[DFT-HSE06] LaYTaNbO8 [C2] (remark: doubtful): electron effective mass m* = 3.13 m₀